Compound & Space group & Theory & Result \\
\hline
orthorhombic CsNbO₂F₂ & Amm2, #38 & r2SCAN+rVV10 & density 4.83 g/cm³; energy above competing phases -4 meV/atom; cohesive energy 5.66 eV/atom \\
trigonal Sn₆C₅Ge & P31m, #157 & MACE-MPA-0 (machine-learned potential) & lowest optical phonon at the zone centre (negative if imaginary) 79.89 cm⁻¹ \\